Calculations on W2C (space group Pbcn) with r²SCAN yield a rms displacement along one axis at 0 K (W) of 0.027 Å and a rms displacement along one axis at 0 K (C) of 0.048 Å.

With r²SCAN, we obtain for La$_3$Ru (space group No. 62) an interband ε2 (3 eV) of 13 and an interband ε2 (5 eV) of 5.7.

With r²SCAN, we obtain for ytterbium oxysulfide (space group No. 164) an energy above hull of 0.0 meV/atom, a cohesive energy of 5.61 eV/atom, a density of 8.75 g/cm³ and a formation energy with spin-orbit coupling of -3.125 eV/atom. Measurements on Yb2O2S (P-3m1) find a density of 8.69 g/cm³ (X-ray).

Calculations on Pu$_2$ZnGa$_3$ (space group No. 166) with HSE yield a net moment of 1.78 μB/atom.

Calculations on Ni$_2$AuIn (space group No. 123) with LAK yield an energy of formation of -0.01 eV/atom.

Calculations on BaSr$_4$Ti$_5$O$_{15}$ (space group No. 123) with r²SCAN yield a hole mass (in the ab plane) of 1.9 m_e and a hole mass (along c) of 2.6 m_e.

With r²SCAN, we obtain for Sc6Ni2In (space group Immm) a reflectance (450 nm) of 49 %, a reflectance (550 nm) of 51 %, a reflectance (633 nm) of 54 % and a reflectance (650 nm) of 55 %.

Calculations on an interstitial hydrogen atom ($\mathrm{H_{i}}$) in Te$_2$Se (space group No. 186) with r2SCAN+rVV10 with HSE06 band edges (remark: further charges may be stable) yield a transition level above valence band (+1/-1) of 0.78 eV and a transition level below conduction band (+1/-1) of 0.02 eV.